r2SCAN+rVV10 predicts that La4As3F (Cmmm) (remark: metallic, and in good metals electrons carry most of the heat) has a B/G ratio of 1.79, a longitudinal sound velocity of 4.30 km/s, a transverse wave speed c_T of 2.43 km/s, a mean sound velocity v_m of 2.71 km/s, a Θ_D of 268 K and a lower limit of lattice thermal conductivity of 0.57 W/mK. r2SCAN+rVV10 gives ordered Ba0.5Sr0.5Te (R-3m) a B/G ratio of 1.67, a longitudinal sound velocity of 3.52 km/s, a transverse wave speed c_T of 2.03 km/s, a mean sound velocity v_m of 2.26 km/s, a Θ_D of 196 K and a lower limit of lattice thermal conductivity of 0.36 W/mK. DFT (r2SCAN) predicts that TiFe2Al5 (I4/mmm) (remark: metallic, and in good metals electrons carry most of the heat) has a B/G ratio of 1.59, a longitudinal sound velocity of 7.27 km/s, a transverse wave speed c_T of 4.25 km/s, a mean sound velocity v_m of 4.72 km/s, a Θ_D of 581 K and a lower limit of lattice thermal conductivity of 1.5 W/mK. DFT (r2SCAN) gives Ca3CoC4 (C2/m) (remark: metallic, and in good metals electrons carry most of the heat) a B/G ratio of 2.04, a longitudinal sound velocity of 6.22 km/s, a transverse wave speed c_T of 3.38 km/s, a mean sound velocity v_m of 3.77 km/s, a Θ_D of 452 K and a lower limit of lattice thermal conductivity of 1.2 W/mK.